Q: What does DFT (r2SCAN) give for LiPt₂Be intermetallic (Fm3̄m)?
A: The mass density is 14.51 g cm⁻³, the decomposition energy ΔE_d (compound minus competing phases) is 19 meV atom⁻¹, the crystal binding energy relative to isolated atoms is 4.91 eV atom⁻¹ and the density of states at the Fermi energy is 0.22 per eV per atom.

Task: estimate the PET-OMAD-S (machine-learned potential) result for Zr₃ScRu₄ intermetallic (Im3̄m).
Answer: K_0 174 GPa

Q: What does DFT-LDA give for barium scandium fluoride (BaSc₂F₈) (Fm3̄m)?
A: The cell volume per atom is 25.2 Å3/atom.

Q: What does MACE-MPA-0+D3(BJ) (machine-learned potential) give for magnesium metasilicate (MgSiO₃) (R32)?
A: The lowest optical phonon frequency at Γ (imaginary shown as negative) is 213.1 cm^-1.

Task: estimate the DFT-LDA result for CaMg₂Bi₂ intermetallic (P3̄m1) (remark: doubtful).
Answer: electron band mass 0.27 mₑ

Task: estimate the DFT (r2SCAN) result for ZrSiC₂ (R3m) (at 10 GPa).
Answer: (V − V_0)/V_0 -5.347 %

Task: estimate the r2SCAN+rVV10 result for Mg₄NF₅ (Cmmm).
Answer: E_form -3.10 eV atom⁻¹

Task: estimate the r2SCAN+rVV10 result for cesium yttrium telluride (CsYTe₂) (R3̄m).
Answer: phonon-renormalised electron mass (Fröhlich polaron) 0.658 mₑ, electron Fröhlich coupling constant α 1.64, binding energy of the large electron polaron 33.2 meV, average energy of the polar LO modes 20 meV and ε_static (polaron model input) 11.4